Computed values

Compound  Space group  System  Method  Result
cupric phosphate  No. 2  -  HSE  electronic permittivity 3.31; refractive index 1.82; birefringence 0.161; reflectance below the gap 0.084; electronic polarisability 14.8 Å³ per formula unit
MgV$_{2}$O$_{4}$  No. 88  (110) face, terminated by half a plane of Mg over V$_{2}$O$_{4}$, pattern: 1 of 2 that end so  r2SCAN+U  filled surface states above valence top 0.19 eV; tensile surface stress averaged over directions 0.9 N/m